First-principles data

| crystal | space group | system | functional | remark | result | experimental value |
|---|---|---|---|---|---|---|
| ZnHCl | P2_1/c | - | r²SCAN+rVV10 | - | exfoliation energy per unit area 13.4 meV Å⁻²; E_exf per atom 38 meV per atom; single-layer ionization energy (IE) 7.62 eV; electron affinity of an isolated layer 3.07 eV | - |
| Fe8Pt | I4/mmm | - | PET-OMat-S (machine-learned potential) | without LO-TO splitting | maximum zone-center phonon frequency (no LO-TO splitting) 317 1/cm | - |
| VO2 | Pnma | - | r²SCAN+U | - | c-axis hole mass mh,c 1.3 m_e; b-axis hole effective mass 1.6 m_e; a-axis hole effective mass 4.5 m_e | - |
| irarsite (IrAsS) | P2_13 | - | r²SCAN | - | calculated band gap 1.90 eV | - |
| ordered PbS0.8Se0.2 | C2/m | lattice parameters set to Ca5S4Se values | PBEsol | without LO-TO splitting | maximum zone-center phonon frequency (no LO-TO splitting) 258 1/cm | - |
| Hf3Pd4Bi2Sb2 | I-42m | - | r²SCAN | without LO-TO splitting | maximum zone-center phonon frequency (no LO-TO splitting) 197 1/cm | - |
| BaLiBSe3 | C2/m | at p = 6 GPa | MACE-MPA-0 (machine-learned potential) | - | average volume per atom 22.1 Å^3/atom | - |
| Co5Si | P-62m | - | vdW-DF-C09 | - | N(E) within ~0.2 eV of EF 1.367 states/eV per atom; spin polarisation near the Fermi level -49.33 %; maximum atom-resolved spin moment 1.214 μB | - |
| Sr2PtSi2 | C2/m | - | r²SCAN | - | resistivity–mean free path product along the worst axis 62.4 ×10⁻¹⁶ Ω m² | - |
| CsBC3BrF9 | P2_13 | - | r²SCAN | - | average net Bader charge per Cs atom 0.94 e; average net Bader charge per B atom 1.95 e; average net Bader charge per C atom 1.28 e; average net Bader charge per Br atom -0.58 e; average net Bader charge per F atom -0.68 e | - |
| In2Ga4PBi5 | P3m1 | - | HISS | - | average volume per atom 31.2 Å^3/atom | - |
| Ba2YHfO6 | Fm-3m | - | HSE06 | - | calculated band gap 0.00 eV | - |
| ScAg8Zn2(110) surface | C2/m | 11.9 Å thick layer | LDA | - | N(E) within ~0.2 eV of EF 0.423 states/eV per atom | - |
| HfTeSe | P3m1 | - | r²SCAN+rVV10 | - | reflectivity at 450 nm 25 %; reflectivity at 550 nm 48 %; reflectivity at 633 nm 55 %; reflectivity at 650 nm 54 % | - |
| Mg2NiPd | Fm-3m | - | r²SCAN | - | Ni 3d PDOS per atom integrated over occupied states 9.1; band center ε_3d − EF of occupied Ni states -1.55 eV; Pd 4d PDOS per atom integrated over occupied states 9.6; band center ε_4d − EF of occupied Pd states -3.53 eV | - |
| Sc2Mg2IrIn6 | P4/mmm | - | r²SCAN | - | unscreened Drude ħω_p 4.10 eV; minimum Drude plasma frequency over polarization directions 2.88 eV; lowest plasmon energy 12.71 eV; plasmonic quality factor −ε1/ε2 at 633 nm 0.20; solar absorptance of an opaque sample 40 %; T_lum (film thickness 10 nm) 25 % | - |
| Co in place of Ni at the interface of NiSi(001) on Si(001) | - | 0.56×10¹⁴ per cm² | r²SCAN | an idealized interface; this method failed its lab check | change in electron barrier height upon doping -0.02 eV | - |
| TaNbV2C2 | P3m1 | - | LDA+SOC | - | N(E) within ~0.2 eV of EF 0.517 states/eV per atom | - |
| Ca2BiF | P2_1/c | Bi self-interstitial | r²SCAN+rVV10 with HSE06 band edges | - | charge-state transition level (+/2+) referenced to the VBM 0.04 eV; charge-state transition level (+/2+) under the CBM 1.52 eV; charge-state transition level (0/+) referenced to the VBM 0.58 eV; charge-state transition level (0/+) under the CBM 0.97 eV; charge-state transition level (-/0) referenced to the VBM 0.60 eV; charge-state transition level (-/0) under the CBM 0.96 eV | - |
| BaSi(PO4)2 | C2/m | C on O's site, site 8j at 0.02 0.25 0.33, in the growth that favours it most | r²SCAN with HSE06 band edges | further charges may be stable | formation energy ΔEf with the Fermi level at the center of the bandgap 4.70 eV | - |
| Mg2Si | Fm-3m | - | HSE12 | - | calculated band gap 0.71 eV | band gap = 0.77 eV (cubic) |
| Cs2LaNpS4 | P-3m1 | - | r²SCAN+rVV10 | - | valence-band effective DOS at room temperature 4.7e+19 cm⁻³; E(VB) − E(VB−1) in the spin channel of the valence-band maximum 0.22 eV; energy separation between the spin-up and spin-down valence-band maxima 2.15 eV | - |
| Sc2Fe3Si5 | P4/mnc | neutral Si vacancy, site 8g at 0.18 0.68 0.25, Si-rich | r²SCAN | - | defect formation energy 1.89 eV | - |
| NbFe0.25Rh0.75P | Pnma | random alloy | r²SCAN | - | crystallographic density Dx 8.63 g/cc | - |